DFT results

| Compound | Symmetry | Functional | Result |
|---|---|---|---|
| LaCu3Al2 | Cmmm | r2SCAN | ratio of the second-greatest to the greatest of the three principal plasma energies 0.88; share of sunlight that a flat surface absorbs 39 %; transmittance of daylight through a film 200 nm thick 0.00 %; plasmonic quality −ε1/ε2 at 555 nm 0.14; reflectance at 555 nm 55 %; contrast of the reflectance between polarisations at 555 nm 10 points |
| Sr2Au3Bi | P2_1/m | r2SCAN | ratio of the second-greatest to the greatest of the three principal plasma energies 0.94; share of sunlight that a flat surface absorbs 50 %; transmittance of daylight through a film 10 nm thick 29 %; plasmonic quality −ε1/ε2 at 633 nm 0.00; reflectance at 633 nm 48 %; contrast of the reflectance between polarisations at 633 nm 16 points |
| Ho2HgPb3 | Cmmm | r2SCAN | ratio of the second-greatest to the greatest of the three principal plasma energies 0.88; share of sunlight that a flat surface absorbs 34 %; transmittance of daylight through a film 10 nm thick 22 %; plasmonic quality −ε1/ε2 at 633 nm 0.48; reflectance at 633 nm 65 %; contrast of the reflectance between polarisations at 633 nm 9 points |
| CaNiGe2 | Cmcm | r2SCAN | ratio of the second-greatest to the greatest of the three principal plasma energies 0.90; share of sunlight that a flat surface absorbs 45 %; transmittance of daylight through a film 200 nm thick 0.00 %; plasmonic quality −ε1/ε2 at 555 nm 0.00; reflectance at 555 nm 40 %; contrast of the reflectance between polarisations at 555 nm 4 points |